DFT results

Pb2AlTaO6 (Fm-3m) (at 1.5 GPa) was studied in SevenNet-0 (machine-learned potential), where its lowest optical phonon at the zone centre (negative if imaginary) equals -30.32 cm⁻¹.
Within PET-OMat-S (machine-learned potential), La₄Ga₃Si₅ (No. 8) is found to have a lowest optical phonon at the zone centre (negative if imaginary) of 53.18 cm⁻¹.